First-principles data

Ca2RuIrSi2 (space group P-4m2, tetragonal); r2SCAN meta-GGA; color coordinate L* 73; colour parameter a* 3; b* value 7; metric chroma C*_ab 8
Sc3Co2Si4 (space group C2/m); r2SCAN meta-GGA; color coordinate L* 75; colour parameter a* -2; b* value 5; metric chroma C*_ab 5
Ag5Zn3 (space group Cmmm, orthorhombic); r2SCAN meta-GGA; color coordinate L* 89; colour parameter a* 5; b* value 4; metric chroma C*_ab 7
SrGa2As2 (space group R-3m, rhombohedral); r²SCAN+rVV10; color coordinate L* 70; colour parameter a* -2; b* value -2; metric chroma C*_ab 3
ScMg3 (space group Pm-3m, cubic); r2SCAN meta-GGA; color coordinate L* 76; colour parameter a* 4; b* value -5; metric chroma C*_ab 7
AgIn3 (space group R-3m); r2SCAN meta-GGA; color coordinate L* 93; colour parameter a* -1; b* value -1; metric chroma C*_ab 1
Ta4Cr3Fe (space group Pmmm, orthorhombic); r2SCAN meta-GGA; color coordinate L* 79; colour parameter a* -1; b* value -1; metric chroma C*_ab 2
Ba2HfIrO6 (space group Fm-3m, cubic); r2SCAN meta-GGA; color coordinate L* 46; colour parameter a* -3; b* value -5; metric chroma C*_ab 6